According to r2SCAN, Y3Co7B2 (space group R-3m) has a maximum local spin magnetic moment μ_spin within a sphere of 1.67 Bohr magnetons.